First-principles data

DFT (r2SCAN) gives monoclinic AlBaGaO4 (space group C2, monoclinic) a vibrational Helmholtz energy A_vib at 50 K of 69 meV per atom, a vibrational Helmholtz energy A_vib at 100 K of 66 meV per atom, a vibrational Helmholtz energy A_vib at 200 K of 54 meV per atom, a vibrational Helmholtz energy A_vib at 298 K of 35 meV per atom, a vibrational Helmholtz energy A_vib at 600 K of -60 meV per atom and a vibrational Helmholtz energy A_vib at 1000 K of -240 meV per atom.

DFT (r2SCAN) gives tetragonal Ca4S5Sc (space group I4/mmm, tetragonal) a bulk modulus B of 67 GPa.

r2SCAN with HSE06 band edges predicts that a vacant oxygen site in trigonal CdMg2O3 (space group P-3m1, trigonal) (Wyckoff position 2d (1/3, 2/3, 0.81)) (remark: further charges may be stable) has a ZPL energy for hole capture by the +1 charge state of 2.08 eV, a lattice reorganization energy λ (h⁺ capture, initial q = +1) of 0.80 eV, a mean energy of the phonons coupled to hole capture by a centre of charge +1 of 48 meV, a lower limit on the Huang–Rhys factor for hole capture by a center of charge +1 of 16.6, a classical hole capture barrier from the configuration coordinate diagram (initial charge +1) of 0.51 eV and a vertical emission energy for radiative hole capture by the +1 state of 1.28 eV.

DFT (PBEsol) predicts that orthorhombic CNNbZr (space group Pmma, orthorhombic) (biaxially strained by -0.5% in the (001) plane) has an atomic volume of 11.3 Å³ per atom.

r2SCAN with HSE06 band edges predicts that aluminum-site nickel in w-aluminum nitride has a (-/2-) charge transition level above the VBM of 4.82 eV and a (-/2-) charge transition level below the CBM of 0.78 eV.

r2SCAN+U gives MgV2(PO4)2(OH)2 (space group P-1) an energy above the convex hull of 0.0 meV per atom and a ρ_calc of 3.28 g cm⁻³.

r2SCAN+rVV10 gives monoclinic Br8KPuSr2 (space group P2/m, monoclinic) a size of the spin moment per plutonium atom with spin-orbit interaction included of 4.65 Bohr magnetons and a net μ_spin (SOC) of 4.86 μB per formula unit.

DFT (r2SCAN) predicts that hexagonal TiZn3 (space group P63/mmc, hexagonal) has an unscreened free-carrier plasma energy ħω_p of 3.69 eV, a lowest bulk plasmon energy of 14.67 eV, a solar absorptance of an opaque sample of 46 %, a fraction of daylight transmitted by a 10-nm-thick film of 29 %, a spectral extent of optical hyperbolicity of 0.00 eV and an average interband ε₂ between 800 and 2500 nm of 33.